Simulation summary

monoclinic niobium vanadium selenide (Nb<sub>2</sub>VSe<sub>4</sub>) in C2/m by PBEsol → 300 K current-weighted mean free path of conduction electrons 1.7 nm, absolute spin polarisation of the current 0.0 %